| compound | symmetry | case | method | result |
|---|---|---|---|---|
| monoclinic CoCu$_{2}$Br$_{5}$ | Cm | - | r2SCAN+U+rVV10 | plasma frequency 0.55 eV; rms Fermi velocity 0.98 ×10⁵ m/s; resistivity times mean free path 176 ×10⁻¹⁶ Ω m²; lowest plasma frequency 0.36 eV; highest plasma frequency 0.68 eV; resistivity times mean free path along best axis 124 ×10⁻¹⁶ Ω m² |
| tetragonal Cu$_{2}$AgSbSe$_{4}$ | I$\bar{4}$2m | point defect Sn$_{Sb}$, site fraction 1/4 | r2SCAN | density of states within about 0.4 eV of the Fermi level 0.341 states/eV per atom |